DFT results

Crystal  Symmetry  Case  Theory  Calculated energy gap [eV]  measured
zinc-blende CdTe  F-43m  +2.4% biaxial strain in the (001) plane  PBE0  1.9  unstrained CdTe (zincblende, F-43m): band gap = 1.49 eV (298 K, direct)